compound & symmetry & functional & result \\
\hline
ScRhCuMg & F-43m & DFT (LDA) & conventional cell volume (16 atoms) 241.2 Å³; volume per atom 15.07 Å³ \\
Bi$_2$Te$_3$ (dibismuth tritelluride) & R$\bar{3}$m, rhombohedral & PBE+D3(BJ) & unit cell volume (hexagonal axes) 504.4 Å³; number of formula units Z 3; volume per atom 33.63 Å³ \\
Cs$_2$FI & P4/mbm, tetragonal & vdW-DF-C09 & conventional cell volume 298.9 Å³; number of formula units Z 2 \\
Sc$_6$WO$_{12}$ & R$\bar{3}$, rhombohedral & DFT-r2SCAN & volume of the unit cell (hexagonal axes) 645.5 Å³; number of atoms in the cell 57; volume per atom 11.33 Å³ \\
BiCuVO$_4$(O$_2$) & P2$_1$/c, monoclinic & r²SCAN+rVV10 & unit cell volume (36 atoms) 461.9 Å³ \\
Cu$_3$TaAs$_2$I$_2$ & Cmm2, orthorhombic & PET-OMat-S (machine-learned potential) & unit-cell volume (16 atoms) 411.9 Å³ \\
Mn2BiSbSe4I2 & Cm & MACE-MPA-0 (machine-learned potential) & unit-cell volume 566.9 Å³; number of formula units Z 2 \\
Cd$_4$SSe$_2$Te & P4/mmm, tetragonal & DFT-PBEsol & unit cell volume 184.1 Å³; number of formula units Z 1 \\
Cs$_2$LiAlF$_6$ & P$\bar{3}$m1, trigonal & DFT-PBEsol & cell volume V (Z = 1) 164.1 Å³ \\
MgSn$_2$ZnO$_4$ & P3m1, trigonal & DFT-PBEsol & unit cell volume 120.5 Å³; number of formula units Z 1 \\
CrSCl (chromium thiochloride) & Pmmn, orthorhombic & DFT (LDA) & unit cell volume 111.2 Å³; number of atoms in the cell 6 \\
TiIr$_2$ & Fd$\bar{3}$m, cubic & PET-MAD-S 1.6 (machine-learned potential) & cell volume V 380.6 Å³; number of atoms in the cell 24 \\